Computed values

Task: estimate the DFT-PBE result for NaBr (Pm-3m).
Answer: conventional cell volume (Z = 1) 51.90 Å³

Task: estimate the SevenNet-0 (machine-learned potential) result for Li2InRhO4 (P2/m).
Answer: conventional cell volume 84.54 Å³, number of atoms in the cell 8 and volume per atom 10.57 Å³

Q: What does DFT-PBEsol give for ordered Ba0.5Sr0.5Te (R3m)?
A: The conventional cell volume (hexagonal axes, 12 atoms) is 467.8 Å³.

Q: What does DFT-HSE06 give for SnSiO4 (I-4)?
A: The conventional cell volume is 221.3 Å³ and the number of formula units Z is 2.

Task: estimate the SG4 result for Y2GeO5 (Cmc2_1).
Answer: conventional cell volume 422.9 Å³ and number of atoms in the cell 32

Task: estimate the DFT-r2SCAN result for LaCu2GeN (Cmcm).
Answer: conventional cell volume (20 atoms) 310.6 Å³

Task: estimate the DFT-PBEsol result for Pt2Mo-type MoNi2.
Answer: conventional cell volume 71.36 Å³, number of atoms in the cell 6 and volume per atom 11.89 Å³

Task: estimate the SevenNet-0 (machine-learned potential) result for Ag4SiCO6 (Pm).
Answer: conventional cell volume 157.9 Å³ and number of atoms in the cell 12

Q: What does DFT-r2SCAN give for Fe4GaB4 (Immm)?
A: The conventional cell volume (18 atoms) is 156.2 Å³.

Task: estimate the r2SCAN+SOC result for Rb2NaZnF6 (Fm-3m).
Answer: conventional cell volume 595.2 Å³, number of formula units Z 4 and volume per atom 14.88 Å³

Q: What does DFT-r2SCAN give for Ra2Fe2OSe2F2 (I4/mmm)?
A: The conventional cell volume (Z = 2) is 363.1 Å³.

Q: What does DFT-r2SCAN give for LiPt2Zn (Fm-3m)?
A: The conventional cell volume (16 atoms) is 213.6 Å³.

Q: What does r2SCAN+D4 give for CaCu2SiSe4 (I-42m)?
A: The conventional cell volume (16 atoms) is 363.2 Å³.

Task: estimate the SevenNet-l3i5 (machine-learned potential) result for Mg2Ga2O5 (R3m).
Answer: conventional cell volume (hexagonal axes) 304.8 Å³ and number of formula units Z 3

Task: estimate the AM05 result for cubic antiperovskite Sr3SnO.
Answer: conventional cell volume 134.2 Å³ and number of atoms in the cell 5

Q: What does r2SCAN+rVV10 give for BiIn2SbS6 (Pmn2_1)?
A: The conventional cell volume is 476.4 Å³, the number of atoms in the cell is 20 and the volume per atom is 23.82 Å³.

Q: What does DFT-PBEsol give for rhombohedral FeF3 (remark: not the ground state)?
A: The conventional cell volume (hexagonal axes, Z = 6) is 304.2 Å³.

Task: estimate the r2SCAN+D3(BJ) result for W2S (P4/nmm).
Answer: conventional cell volume (Z = 2) 97.26 Å³ and volume per atom 16.21 Å³

Q: What does DFT-r2SCAN give for Zr2CN (P-3m1)?
A: The conventional cell volume (4 atoms) is 50.33 Å³ and the volume per atom is 12.58 Å³.

Q: What does DFT-r2SCAN give for La2PbBi (Cmcm)?
A: The conventional cell volume is 567.7 Å³, the number of formula units Z is 4 and the volume per atom is 35.48 Å³.

Q: What does r2SCAN+rVV10 give for La4Mg (I4/mmm)?
A: The conventional cell volume is 349.7 Å³, the number of atoms in the cell is 10 and the volume per atom is 34.97 Å³.

Task: estimate the DFT-r2SCAN result for CaY3Pt2 (Pmc2_1).
Answer: conventional cell volume 305.2 Å³, number of formula units Z 2 and volume per atom 25.43 Å³

Q: What does DFT (LDA) give for wurtzite CdTe (P6_3mc)?
A: The conventional cell volume (Z = 2) is 134.3 Å³.

Q: What does r2SCAN+rVV10 give for CuGaSnS4 (I-4)?
A: The conventional cell volume is 301.1 Å³ and the number of formula units Z is 2.

Task: estimate the SevenNet-l3i5 (machine-learned potential) result for TaIrPtZn (I-4m2).
Answer: conventional cell volume 123.6 Å³ and number of atoms in the cell 8

Q: What does DFT-PBEsol give for CaAgO2 (C2/m)?
A: The conventional cell volume is 210.6 Å³ and the number of atoms in the cell is 16.

Task: estimate the rev-vdW-DF2 result for AuBrF (C2/m).
Answer: conventional cell volume 536.4 Å³, number of atoms in the cell 24 and volume per atom 22.35 Å³

Q: What does PET-OMat-S (machine-learned potential) give for La3Mn4Sn4 (Immm) (remark: not the ground state)?
A: The conventional cell volume is 536.3 Å³ and the number of formula units Z is 2.

Task: estimate the DFT (LDA) result for CaLaZnCu (P3m1).
Answer: conventional cell volume 97.18 Å³ and number of formula units Z 1

Task: estimate the DFT-r2SCAN result for CsRhSe2 (R3m).
Answer: conventional cell volume (hexagonal axes) 307.9 Å³ and number of formula units Z 3

Task: estimate the DFT-PBEsol result for HfPtSi2 (Pmn2_1).
Answer: conventional cell volume (8 atoms) 121.7 Å³

Q: What does r2SCAN-L give for Co4NiAu (P4/mmm)?
A: The conventional cell volume (6 atoms) is 72.34 Å³.